Computed values

r²SCAN+U gives Cr<sub>3</sub>Li<sub>5</sub>O<sub>16</sub>P<sub>4</sub> [P1, no. 1] an energy above the convex hull of 13 meV per atom and a mass density of 3.19 g/cm3.